DFT results

crystal  space group  functional  RPBE activation energy for H₂ dissociation from the gas phase [eV]  H₂ dissociation TS energy (RPBE) [eV]  RPBE energy of H₂ fragments coadsorbed on neighboring sites [eV]
HfMnAs₂(10-10) slab  P-3m1, #164  RPBE  0.65  0.65  0.58